- RbMn2PuCl8 [R32, rhombohedral]: DFT-HSE06 largest sphere-integrated Pu moment magnitude 4.74 μ_B, largest sphere-integrated Mn moment magnitude 4.27 μ_B
- Mn3O(SeO3)3 [C2/m, monoclinic]: DFT-HSE06 largest sphere-integrated Mn moment magnitude 4.19 μ_B